Simulation summary

When triclinic As<sub>2</sub>Ba<sub>2</sub>CuO<sub>8</sub> in P-1 is calculated with r²SCAN+U, the magnetic moment per atom is 0.00 μB per atom.

We ran HSEsol on cubic intermetallic Au<sub>2</sub>CoSn in Fm-3m (remark: not the ground state; doubtful) and found that its magnetic moment per atom is 0.54 μB per atom.

We ran GGA-PBEsol on orthorhombic intermetallic V<sub>3</sub>Co<sub>6</sub>Zn<sub>2</sub>Ga in Immm and found that its magnetic moment per atom is 0.33 μB per atom.

We ran r²SCAN+D3(BJ) on a two-dimensional crystal of monoclinic PtS<sub>2</sub>Se<sub>2</sub>V in C2/m (thickness 1 layer) and found that its magnetic moment per atom is 0.18 μB per atom.

We ran r²SCAN on orthorhombic iron niobium telluride FeNbTe<sub>2</sub> in Pmna (remark: the magnetic order is undecided) and found that its magnetic moment per atom is 0.00 μB per atom.

When RbCu4Br7 in Pmn21 is calculated with r²SCAN+rVV10, the magnetic moment per atom is 0.17 μB per atom.

We ran r²SCAN on FeCo7Si16 in Fm-3m and found that its magnetic moment per atom is 0.00 μB per atom.

We ran r²SCAN+U on La2MnCrO6 in P-1 and found that its magnetic moment per atom is 0.00 μB per atom.

When Nb2MnSi2 in P4/mbm is calculated with r²SCAN, the magnetic moment per atom is 0.00 μB per atom.

We ran r²SCAN on WNi4Pt in F-43m and found that its magnetic moment per atom is 0.19 μB per atom.

We ran r²SCAN+rVV10 on monoclinic HRe<sub>3</sub>Se<sub>4</sub> in C2/m and found that its magnetic moment per atom is 0.00 μB per atom.

We ran r²SCAN on orthorhombic perovskite BaS<sub>3</sub>Zr and found that its magnetic moment per atom is 0.00 μB per atom.

We ran DFT-LDA on monoclinic strontium nickel iodide Sr<sub>2</sub>NiI<sub>6</sub> in C2/m and found that its magnetic moment per atom is 0.20 μB per atom.

When monoclinic AgC<sub>2</sub>O<sub>6</sub>Tl<sub>2</sub> in C2/m is calculated with r²SCAN, the magnetic moment per atom is 0.00 μB per atom.

When orthorhombic manganese platinum boride Mn<sub>9</sub>Pt<sub>2</sub>B<sub>8</sub> in Pbam is calculated with r²SCAN (remark: the magnetic order is undecided), the magnetic moment per atom is 0.00 μB per atom.

We ran r²SCAN on tetragonal intermetallic Ti<sub>3</sub>NiGa<sub>2</sub> in P4/mmm and found that its magnetic moment per atom is 0.00 μB per atom.

We ran r²SCAN+rVV10 on hexagonal titanium tin oxide Ti<sub>5</sub>Sn<sub>3</sub>O in P6<sub>3</sub>/mcm and found that its magnetic moment per atom is 0.00 μB per atom.

When tetragonal lanthanum palladium oxide La<sub>2</sub>Pd<sub>2</sub>O<sub>5</sub> in P4<sub>2</sub>/m is calculated with HSE, the magnetic moment per atom is 0.00 μB per atom.

We ran r²SCAN on rhombohedral Co<sub>16</sub>Ge<sub>12</sub>Nb<sub>15</sub>Si<sub>4</sub>Ti in R3m and found that its magnetic moment per atom is 0.00 μB per atom.

When CaGdO2 in I41/amd is calculated with r²SCAN, the magnetic moment per atom is 0.00 μB per atom.

When trigonal hafnium vanadium tin sulfide HfVSn<sub>2</sub>S<sub>8</sub> in P3m1 (ferromagnetic (10-10) sheets with alternating magnetization) is calculated with rVV10, the magnetic moment per atom is 0.00 μB per atom.

We ran r²SCAN on rhombohedral magnesium copper phosphide MgCu<sub>4</sub>P<sub>2</sub> in R-3m and found that its magnetic moment per atom is 0.00 μB per atom.

We ran GGA-PBEsol on tetragonal intermetallic MnCo<sub>2</sub>Tl<sub>3</sub> in P4/mmm and found that its magnetic moment per atom is 0.79 μB per atom.

We ran GGA-PBEsol on orthorhombic hafnium chromium boride HfCrB<sub>4</sub> in Cmmm and found that its magnetic moment per atom is 0.00 μB per atom.